Computed values

Crystal; Symmetry; Case; experiment; Theory; Remark; Result
Ca2Ga2SiO6(OH)2; I-42m, #121; -; -; r2SCAN; -; "per-axis u_rms of H at T = 0 K 16.3 pm; per-axis u_rms of H at T = 300 K 20.9 pm; per-axis u_rms of O at T = 0 K 5.9 pm; per-axis u_rms of O at T = 300 K 9.4 pm; per-axis u_rms of Si at T = 0 K 4.1 pm; per-axis u_rms of Si at T = 300 K 7.1 pm"
BiCrTeO6; P-31c, #163; temp. 600 K; -; r2SCAN+U; -; "50% thermal conductivity accumulation frequency 68 cm-1; 90% thermal conductivity accumulation frequency 339 cm-1"
lithium metaniobate; Pna2_1, #33; -; LiNbO3 (R3c): band gap = 4.19 eV (ultraviolet reflectivity); HSE06; -; calculated VBM–CBM gap 4.59 eV
Ag2CdSiS4; I-42m, #121; -; -; r2SCAN+rVV10; -; bulk modulus B0 68 GPa
monoclinic hafnium(IV) oxide; P2_1/c, #14; scandium-lithium pair (Sc_{Hf}–Li_{i}); -; HSE06; "some electrons of Sc_Hf–Li_i(-1) may be the host's own; some electrons of Li_i(-1) may be the host's own"; binding energy for n-type limit, EF = Ec (> 0 is attractive) 0.05 eV
Pd7Zn; Fm-3m, #225; -; -; r2SCAN; -; "ε″ (interband, 3 eV) 9.7; ε″ (interband, 5 eV) 5.4"
TmAlSi; Cmcm, #63; -; -; r2SCAN; -; cell volume per atom 18.8 Å³ per atom
FeV2O4; Fd-3m, #227; -; saturation moment per atom = 0.151 μB (spinel, 4 K); PBE+U; -; total magnetic moment per atom 0.00 μB per atom
TaNiOs; Pnma, #62; -; -; r2SCAN; -; cell volume per atom 14.1 Å³ per atom
La3Y2Rh2; C2/m; -; -; r2SCAN; -; worst-axis ρ0λ 29.8 ×10⁻¹⁶ Ω m²
ordered ZrWAl0.75Ga0.25; Amm2, #38; -; -; PET-OMAD-S (machine-learned potential); without LO-TO splitting; highest optical phonon frequency at Γ 364 cm-1
Ca3Au3Ga2; Cmcm; -; -; r2SCAN; -; "main component Vzz of the EFG tensor at Ga 6.52 ×10²¹ V/m²; ηQ(Ga) 0.24; Ga NQCC (absolute value) 27.0 MHz; highest pure quadrupole resonance frequency of gallium 13.6 MHz"
La3VO5(OH)3; P2_1/m, #11; -; -; r2SCAN+U; -; "O a-axis RMS displacement at 298 K 0.095 Å; r.m.s. amplitude of vibration of oxygen parallel to the b axis at 298 K 0.111 Å; O c-axis RMS displacement at 298 K 0.099 Å; H a-axis RMS displacement at 298 K 0.165 Å; r.m.s. amplitude of vibration of hydrogen parallel to the b axis at 298 K 0.203 Å; H c-axis RMS displacement at 298 K 0.199 Å"
RbBiClF3; C2/m; -; -; r2SCAN shifted to the HSE06 gap; -; "refractive index in the long-wavelength limit 1.65; electronic contribution to the dielectric constant 2.73; n(589 nm) 1.68; double refraction at long wavelengths 0.063; birefringence at 589 nm 0.070; Abbe value 33"
HfTiRh2Bi2; Pm; -; -; r2SCAN; -; "convex hull distance ΔE_hull 6 meV atom⁻¹; cohesive energy Ec 5.08 eV per atom; volumetric mass density 11.25 g cm⁻³; formation enthalpy with spin-orbit coupling -0.615 eV per atom"
FrLiZnPo2; I-4m2, #119; (100) facet, 9.1 Å slab; -; r2SCAN+D3(BJ)-ATM; -; surface electron affinity 3.08 eV
ordered Ba0.5Sr0.5As; P-62m, #189; temp. 300 K; -; r2SCAN+rVV10; -; "lattice contribution to the thermal conductivity 3.1 W m⁻¹ K⁻¹; lattice thermal conductivity κ_pure of isotopically pure material 3.1 W m⁻¹ K⁻¹; lattice contribution to the thermal conductivity with 100 nm grains 2.2 W m⁻¹ K⁻¹; lattice heat diffusivity 2.5 mm²/s; isochoric heat capacity per unit volume 1.21 MJ/(m³ K); heat-capacity-weighted mean anharmonic linewidth relative to frequency (%) 1.6"
RhOF; Pmmn, #59; temp. 600 K; -; r2SCAN+rVV10; -; "cubic-to-harmonic force ratio in percent at classical thermal displacements 19; percentage of the inverse lifetime of heat-carrying phonons due to four-phonon collisions 20; coherence contribution to lattice thermal conductivity in percent 1"
MnCu5; Amm2, #38; -; -; PBEsol; not the ground state; "density of states within about 0.4 eV of the Fermi energy 0.474 states/eV per atom; spin polarization near the Fermi level -26.21 %; maximum local spin moment 3.317 Bohr magnetons"
Pt5SnSb; P4/mmm, #123; bismuth substituting for antimony (Bi_{Sb}), 1-in-4 replacement; -; PBEsol; -; substitutional energy 1.04 eV
Ti3RePd2; P4/mmm, #123; lattice parameters set to Ti3ReNi2 values; -; HISS; -; softest optical mode frequency at q = 0 (negative if unstable) 107.8 cm-1
V2ZnAl; P4/mmm, #123; -; -; r2SCAN; The state that began with all its spins parallel has lost its moments, and lies 146 meV per spin above this order in r2SCAN, which is far less than parallel spins do in the model. So its spins don't follow the model, and none of these values can be relied on; "Néel transition temperature 1560 K; mean-field transition temperature TMF 2010 K; Curie–Weiss θ -1910 K; spin-wave bandwidth 689 meV; maximum spin wave speed c_max 200 km s⁻¹"
CaFe6Ge6; P6/mmm, #191; molybdenum substituting for iron (Mo_{Fe}), 1-in-18 replacement; -; r2SCAN; doubtful: the run may have ended in a false, metastable or unconverged electronic or spin state; "density of states within about 0.4 eV of the Fermi energy 0.587 states/eV per atom; spin polarization near the Fermi level 3.31 %; cell spin magnetic moment 2.135 Bohr magnetons; maximum local spin moment 2.488 Bohr magnetons"
HfCo2B2; I4/mmm; -; -; r2SCAN; -; "ε″ (interband, 0.5 eV) 25; ε″ (interband, 0.75 eV) 18; ε″ (interband, 1 eV) 17; ε″ (interband, 1.25 eV) 20; ε″ (interband, 1.5 eV) 20; ε″ (interband, 2 eV) 25"